Simulation summary

| crystal | space group | functional | result | experiment |
|---|---|---|---|---|
| beta-V2H | C2/m, No. 12 | PBEsol+DMFT at 600 K with a fixed double counting | share of the density of states projected onto magnetic ions at the poorer gap edge in dynamical mean-field theory (0 if there is no gap or a wide band sets it) 0.0 %; electronic heat capacity coefficient by DMFT 6.6 mJ/(mol K²) | VH0.5 (alloy): Sommerfeld coefficient = 4.54 mJ/(mol K²) |
| rutile GeO2 | P42/mnm | PET-OMAD-S (machine-learned potential) | mean linear thermal expansivity at 300 K 5.539 10⁻⁶/K; thermodynamic Grüneisen parameter γ_th at 300 K 1.195; isobaric heat capacity C_p at T = 300 K 52.53 J/(mol K); entropy at 298.15 K 42.69 J/(mol K) | linear thermal expansion coefficient = 4.51 10⁻⁶/K (tetragonal, 300 K, directional average), Grüneisen parameter = 1.166 (rutile, 293 K, thermal, from Hill average bulk modulus, ultrasonic pulse), heat capacity = 50.166 J/(mol K) (crII, 298.15 K), standard entropy = 9.5 cal/(mol K) (tetragonal, 298 K) |